Compound & Space group & Theory & Result \\
\hline
In3Al2P2Sb3 & R3m & GGA-PBEsol & cell volume V (hexagonal axes, 30 atoms) 857.1 Å³ \\
TlBa4Ti2Ta3O16 & P4/mmm & r2SCAN+rVV10 & cell volume V (Z = 1) 370.5 Å³ \\
AlAsO$_{4}$ & Cmcm, no. 63 & HSE & cell volume V 253.2 Å³; number of formula units Z 4 \\
HfZr2GeO8 & Pmm2 & PET-OMat-S (machine-learned potential) & cell volume V 135.3 Å³; number of formula units Z 1 \\
β-Nb$_{2}$C & - & optB88-vdW & cell volume V 127.5 Å³; number of atoms in the cell 9 \\
VRuIrPt & Pmmm, no. 47 & r²SCAN & cell volume V 55.52 Å³; number of formula units Z 1 \\
Ba$_{3}$BiRu$_{2}$O$_{9}$ & P$\bar{3}$m1, no. 164 & r²SCAN & cell volume V (Z = 1) 216.6 Å³ \\
GaAlP2 & P-4m2 & HSE06+D3 & cell volume V 79.24 Å³; number of formula units Z 1; volume per atom 19.81 Å³ \\
hexagonal Li3P & P63/mmc & GGA-PBEsol & cell volume V 114.8 Å³; number of formula units Z 2; volume per atom 14.35 Å³ \\
CrMn2Pt & Fm-3m & PET-OMat-S (machine-learned potential) & cell volume V (Z = 4) 225.1 Å³ \\
trigonal Te & P3121 & r²SCAN & cell volume V 107.6 Å³; number of atoms in the cell 3 \\
Bi$_{2}$MgMnO$_{6}$ & R3, no. 146 & r2SCAN+U & cell volume V (hexagonal axes) 358.8 Å³; number of formula units Z 3; volume per atom 11.96 Å³ \\